Simulation summary

formula  space group  functional  remark  result
Ba3Ag2Ga4  C2/m  r²SCAN  -  volume of the unit cell 527.2 Å³; number of atoms in the cell 18; volume per atom 29.29 Å³
CsMg3ZnSbAs2  Pmm2  PBEsol  -  volume of the unit cell 216.0 Å³; number of formula units Z 1; volume per atom 27.00 Å³
Au2ZnSiSe4  Pmn21  HSE06  -  volume of the unit cell 404.0 Å³; number of formula units Z 2
SnSiO4  P21/c  r²SCAN  -  volume of the unit cell 108.8 Å³; number of atoms in the cell 12
rock-salt HfN  Fm-3m  r²SCAN  -  volume of the unit cell (8 atoms) 91.83 Å³
CoBi  P63/mmc  PET-OMAD-S (machine-learned potential)  -  volume of the unit cell 71.94 Å³; number of formula units Z 2
Hf3CrC2N2  P4mm  MACE-MPA-0 (machine-learned potential)  -  volume of the unit cell (8 atoms) 91.74 Å³
TiNbAl6  P4/mmm  r²SCAN  -  volume of the unit cell (Z = 1) 124.5 Å³; volume per atom 15.56 Å³
V2CS2  P-3m1  r²SCAN  -  volume of the unit cell (5 atoms) 70.45 Å³
MgCd2ZnSb4  Pc  r²SCAN  -  volume of the unit cell 446.4 Å³; number of formula units Z 2
La4Cs4SeS3Te4  R3m  HSE06  -  volume of the unit cell (hexagonal axes) 1836 Å³; number of formula units Z 3; volume per atom 38.25 Å³
scandium fluoride  P2221  r²SCAN  -  volume of the unit cell 98.56 Å³; number of atoms in the cell 8
B2 CoZr  Pm-3m  HSEsol  not the ground state  volume of the unit cell (Z = 1) 32.93 Å³
ScPtIn  P-62m  r²SCAN  -  volume of the unit cell (9 atoms) 175.0 Å³
Ni2GeS4  Fd-3m  PBEsol  -  volume of the unit cell (56 atoms) 912.6 Å³
Ta2HfSi2C5  P3m1  rVV10  -  volume of the unit cell 133.5 Å³; number of atoms in the cell 10